First-principles data

Calculations on orthorhombic RbKAl2Ta2O6F6 (space group #44) (element: K) with a learned potential, harmonic, at constant volume, without any electrons' part, on a structure that the potential relaxed and DFT didn't yield a MLIP harmonic CV(298 K) of 344 J/(mol K). With a learned potential, harmonic, at constant volume, without any electrons' part, on a structure that the potential relaxed and DFT didn't, we obtain for tetragonal Be2GeSiP4 (space group #82) a MLIP harmonic CV(298 K) of 151.2 J/(mol K). Calculations on rhombohedral Sc2MgTiB4N2 (space group #166) with a learned potential, harmonic, at constant volume, without any electrons' part, on a structure that the potential relaxed and DFT didn't yield a MLIP harmonic CV(298 K) of 164 J/(mol K). With a learned potential, harmonic, at constant volume, without any electrons' part, on a structure that the potential relaxed and DFT didn't, we obtain for Zr2AsN2 (space group P-3m1) a MLIP harmonic CV(298 K) of 99.0 J/(mol K).